First-principles data

BaZrSb2O6 (space group P-3m1), (10-10) surface; r2SCAN meta-GGA; VBM depth below vacuum: 5.21 eV
orthorhombic CoNi2 (space group Immm, orthorhombic); r2SCAN meta-GGA; % change in a per 1% change in cell volume: 0.32; Δb/b (%) per 1% ΔV/V: 0.36; Δc/c_0 in percent at a ΔV/V_0 of 1%: 0.32
rhombohedral Sc4C2Bi (space group R-3m, rhombohedral); r2SCAN meta-GGA; shortest Sc–C distance: 2.27 Å; shortest Sc–Bi distance: 3.21 Å
orthorhombic C4H16Cl6N2Pt (space group Immm, orthorhombic), uniaxial strain ε = -2.4% along [100]; G0W0+BSE; spectral position of the lowest-energy bright exciton: 4.097 eV
niocalite Ca7NbSi4O17F (010), terminated by half a layer of O, with O, 2 O (out of 3 O), half a layer of O and Si beneath, from the bulk band edges; r2SCAN meta-GGA; surface electron affinity χ: 3.81 eV
monoclinic SrPdNpSe3 (space group P2_1/m, monoclinic); r2SCAN+rVV10; band center ε_4p − E_F of occupied Se states: -3.06 eV
tetragonal Pt5CuP (space group P4/mmm, tetragonal), uniaxial strain ε = +2.4% along [100]; LAK; D(E) averaged from about 0.2 eV below to about 0.2 eV above E_F: 0.721 states/eV per atom
trigonal K4MnMo4O15 (space group P-3, trigonal); r2SCAN+U; elastic constant C15: 1.1 GPa
Ca3Co4As4 (space group I-43m); r2SCAN + spin-orbit coupling; μ_orb of Co (spins ∥ a): 0.038 μB
Au3La on amorphous HfSiO4; r2SCAN with HSE06 band edges (remark: a learned potential made the glass; doubtful); barrier height Φ_Bp: 4.88 eV
cubic MnCo (space group Pm-3m, cubic); r2SCAN meta-GGA; volume: 11.5 Å3/atom
monoclinic Pt2Ag7Au2 (space group C2/m, monoclinic); r2SCAN meta-GGA; DOS(E_F) (with SOC): 0.32 per eV per atom